DFT results

Task: estimate the DFT-r2SCAN result for pyrite-type GeO2(111).
Answer: VBM depth below vacuum 8.04 eV

Task: estimate the r2SCAN+D3(BJ) result for a nanosheet of Po2Bi2S (parallel-stacked bilayer, Po on top of S).
Answer: VBM depth below vacuum 4.97 eV

Task: estimate the DFT-HSE06 result for Ti2K6O7(10-2) (P2_1/c) (outermost layer KO, subsurface K, from the bulk band edges).
Answer: VBM depth below vacuum 4.84 eV

Q: What does DFT-PBEsol give for the (11-20) surface of MgZn3SSe3 (P3m1) (6.0 Å film)?
A: The VBM depth below vacuum is 6.01 eV.

Q: What does DFT-PBEsol give for stannite CdAg2GeSe4(100) (14.7 Å thin film)?
A: The VBM depth below vacuum is 5.85 eV.

Q: What does DFT-r2SCAN give for AlAg2BO4(123) (I-4) (outermost layer O, subsurface Ag (out of AgO) and Ag, from the bulk band edges)?
A: The VBM depth below vacuum is 5.25 eV.

Task: estimate the BLYP+D3 result for ZnHgSe2(100) (Pna2_1) (10.7 Å thin film).
Answer: VBM depth below vacuum 5.31 eV

Task: estimate the DFT-r2SCAN result for cubic Sr2Si(111) (Fm-3m).
Answer: VBM depth below vacuum 2.45 eV

Q: What does DFT-HSE06 give for the (010) surface of Sr2BiInSe5 (Cmc21) (ending in Se over Se, from the bulk band edges)?
A: The VBM depth below vacuum is 6.12 eV.

Task: estimate the DFT-HSE06 result for CrCs2F6(110) (Fm-3m) (12.6 Å thin film).
Answer: VBM depth below vacuum 8.47 eV

Q: What does DFT-r2SCAN give for Ti3Cd2O8(11-20) (P6_3mc)?
A: The VBM depth below vacuum is 7.07 eV.

Task: estimate the r2SCAN+rVV10 result for the (100) surface of MgNiO3 (Pnma) (7.7 Å film).
Answer: VBM depth below vacuum 6.44 eV

Task: estimate the DFT-HSE06 result for CuAu-ordered GaInP2(001) (outermost layer a half-occupied layer of Ga, subsurface P, from the bulk band edges).
Answer: VBM depth below vacuum 5.33 eV

Task: estimate the DFT-r2SCAN result for the (111) surface of spinel ZnGa2O4 (Fd-3m) (ending in half a plane of Ga over Zn, from the bulk band edges).
Answer: VBM depth below vacuum 5.51 eV

Task: estimate the r2SCAN+rVV10 result for GaInCu2Te2Se2(110) (C2) (outermost layer Te, subsurface Ga, from the bulk band edges).
Answer: VBM depth below vacuum 4.91 eV

Q: What does DFT-HSE06 give for the (100) surface of Ca2CuF8 (C2/m) (4.4 Å film)?
A: The VBM depth below vacuum is 8.26 eV.

Task: estimate the DFT-r2SCAN result for Lu2O3(0001) (R-3c) (7.4 Å thin film).
Answer: VBM depth below vacuum 3.85 eV

Q: What does DFT-r2SCAN give for the (100) surface of Rb5Cl4I (I4/mmm) (9.6 Å film)?
A: The VBM depth below vacuum is 4.92 eV.

Task: estimate the DFT-r2SCAN result for Co3Rb2S4(110) (Ibam) (outermost layer Rb, subsurface 2 S, from the bulk band edges).
Answer: VBM depth below vacuum 4.07 eV

Task: estimate the DFT-HSE06 result for Ti3Ca4O10(010) (Pbca) (outermost layer 3 O, subsurface 2 Ca, from the bulk band edges).
Answer: VBM depth below vacuum 7.33 eV

Task: estimate the r2SCAN+U result for the (013) surface of Ag2MgFeF7 (Imma) (ending in 2 F over F, from the bulk band edges).
Answer: VBM depth below vacuum 6.50 eV

Task: estimate the DFT-r2SCAN result for TaCuK2Se4(001) (Fddd).
Answer: VBM depth below vacuum 4.69 eV

Task: estimate the DFT-HSE06 result for Zn3CaF8(010) (Cm) (outermost layer Zn3CaF8, subsurface Zn3CaF8, from the bulk band edges).
Answer: VBM depth below vacuum 8.85 eV

Q: What does DFT-r2SCAN give for double perovskite BiYBa2O6(100) (Fm-3m) (outermost layer YBiO4, subsurface Ba2O2, from the bulk band edges)?
A: The VBM depth below vacuum is 5.31 eV.